Calculated properties

| Crystal | Symmetry | Case | Method | Result |
|---|---|---|---|---|
| HfRhAu | #129 | - | r²SCAN | volume 17.3 Å³/atom |
| beta-Bi2Ti4O11 | - | lithium in an interstitial position (Li(i)) | the study of a defect (r2SCAN, against HSE06's band edges) | defect's formation energy in mid-gap, under the growth that favours it -0.57 eV; mid-gap cost of interstitial Li from its element -3.05 eV |